* C6H4S4 [P2_1/c, #14]: PET-MAD-S 1.6+D3(BJ) (machine-learned potential) cell volume (Z = 4) 741.5 Å³
* FePd5 [P4/mmm, #123]: SevenNet-l3i5 (machine-learned potential) unit cell volume 90.25 Å³, number of atoms in the cell 6, volume per atom 15.04 Å³
* Pr3GeCl3 [I4_132, #214]: r²SCAN+rVV10 unit cell volume 1615 Å³, number of atoms in the cell 56, volume per atom 28.84 Å³
* KCr2Te4 [P2_1/m, #11]: r²SCAN+rVV10 volume of the unit cell (14 atoms) 440.0 Å³, volume per atom 31.43 Å³
* TlSr3RhO6 [R-3c]: r²SCAN unit cell volume (hexagonal axes, Z = 6) 942.5 Å³
* Ta3HfV2C6 [P4mm, #99]: HSE06 cell volume (12 atoms) 127.0 Å³
* Ta2WSi6 [I4/mmm, #139]: r²SCAN+rVV10 volume of the conventional unit cell 252.7 Å³, number of formula units Z 2
* marcasite iron disulphide: PBE unit-cell volume 81.36 Å³, number of formula units Z 2, volume per atom 13.56 Å³
* Ni7TiO16 [P-3m1, #164]: r²SCAN+U+rVV10 cell volume V (Z = 1) 237.1 Å³
* NaMgAs [Pnma, #62]: HSE06 unit cell volume 260.3 Å³, number of atoms in the cell 12
* KCaLaH6 [P-6]: r²SCAN unit cell volume 125.2 Å³, number of atoms in the cell 9
* Ti3RuOs2 [P-3m1, #164]: r²SCAN cell volume (Z = 1) 87.24 Å³
* ScCl3 (scandium(III) chloride) [R-3, #148]: r²SCANh unit cell volume (hexagonal axes) 653.5 Å³, number of formula units Z 6
* ScBN2 [P-6m2, #187]: vdW-DF2 unit cell volume 65.03 Å³, number of formula units Z 1
* In8AlGaP6As4 [P1, #1]: PBE+D3(BJ) unit cell volume 514.3 Å³, number of formula units Z 1
* Ba3NbO5 [Immm]: PBEsol conventional cell volume (18 atoms) 307.7 Å³